crystal, symmetry, theory, E_f [eV/atom]
Ba3CdTe4, I-43m, DFT-PBE, -1.38